Computed values

We ran r²SCAN+rVV10 on C₁₂H₂₀N₂O₆ in P-1, No. 2 and found that its electrons per atom (filled shells, N 2p) is 3.6 and its band centre from the valence band top (filled shells, N 2p) is -4.81 eV.